Q: What does r²SCAN give for YAlO3 (Pnma)?
A: The unit cell volume is 203.6 Å³, the number of atoms in the cell is 20 and the volume per atom is 10.18 Å³.

Q: What does MACE-MPA-0+D3(BJ) (machine-learned potential) give for Hf2S3Se (#164)?
A: The unit cell volume (12 atoms) is 265.8 Å³.

Task: estimate the r²SCAN result for intermetallic Mg5Ga2Al (#194).
Answer: cell volume 336.2 Å³ and number of atoms in the cell 16

Task: estimate the MACE-MPA-0 (machine-learned potential) result for low-temperature monoclinic barium bismuth oxide (#14).
Answer: unit cell volume 343.8 Å³ and number of atoms in the cell 20

Task: estimate the r²SCAN result for strontium calcium molybdenum oxide (SrCaMoO5) (#33).
Answer: volume of the unit cell 426.6 Å³ and number of formula units Z 4

Q: What does r²SCAN give for intermetallic Ta4Nb3W2 (#12)?
A: The conventional cell volume (18 atoms) is 314.5 Å³ and the volume per atom is 17.47 Å³.

Task: estimate the MACE-MPA-0 (machine-learned potential) result for cobalt zinc silicide (Co2ZnSi2) (#127).
Answer: unit cell volume 116.8 Å³ and number of formula units Z 2

Task: estimate the SevenNet-0 (machine-learned potential) result for manganese iron iridium silicide (Mn3Fe2IrSi6) (#12).
Answer: cell volume V 274.5 Å³ and number of atoms in the cell 24

Task: estimate the r2SCAN+rVV10 result for In23C40F37 (P-1).
Answer: volume of the unit cell 2876 Å³ and number of formula units Z 2

Q: What does PET-OMat-S (machine-learned potential) give for Ca2FeP2Ru3Si2 (#8)?
A: The unit cell volume is 646.1 Å³ and the number of formula units Z is 4.

Task: estimate the HSE result for CaAsN (P21/m).
Answer: volume of the conventional unit cell (6 atoms) 109.9 Å³

Q: What does r2SCAN+rVV10 give for lead titanium oxide (Pb3Ti2O7) (#36)?
A: The conventional cell volume is 652.8 Å³ and the number of atoms in the cell is 48.

Q: What does LDA give for Cu2GaSbSe4 (#121)?
A: The unit-cell volume (Z = 2) is 369.3 Å³.

Q: What does MACE-MPA-0 (machine-learned potential) give for Cd3MgS2Te2 (#156)?
A: The unit cell volume is 247.3 Å³ and the number of atoms in the cell is 8.

Task: estimate the r²SCAN result for intermetallic TiPt6Sn (#123).
Answer: volume of the unit cell 125.6 Å³, number of formula units Z 1 and volume per atom 15.70 Å³

Task: estimate the GGA-PBEsol result for Be2Si2N3Sb (C2).
Answer: unit-cell volume 219.3 Å³ and number of atoms in the cell 16

Task: estimate the r²SCAN result for BaBe2Si2 (I4/mmm).
Answer: unit cell volume 178.1 Å³ and number of atoms in the cell 10

Task: estimate the PET-MAD-S 1.6 (machine-learned potential) result for Hg3Se2Te (#44).
Answer: unit-cell volume 379.6 Å³ and number of formula units Z 2

Task: estimate the PET-OMat-S (machine-learned potential) result for Ag4Au5Mn (P2/m) (remark: not the ground state).
Answer: unit cell volume (Z = 1) 176.2 Å³

Task: estimate the GGA-PBEsol result for CoPd (P4/mmm).
Answer: unit-cell volume (Z = 1) 25.49 Å³ and volume per atom 12.74 Å³

Q: What does GGA-PBEsol give for La2OS2 (#14)?
A: The cell volume V (Z = 4) is 437.7 Å³.

Task: estimate the MACE-MPA-0 (machine-learned potential) result for VRuSi (F-43m).
Answer: conventional cell volume (Z = 4) 191.0 Å³ and volume per atom 15.91 Å³

Q: What does r²SCAN give for gallium yttrium nitride (Ga2Y3N5) (#12)?
A: The volume of the unit cell (Z = 2) is 263.2 Å³.

Q: What does r2SCAN+rVV10 give for intermetallic K3SrSn (#63)?
A: The volume of the conventional unit cell (Z = 4) is 1155 Å³ and the volume per atom is 57.77 Å³.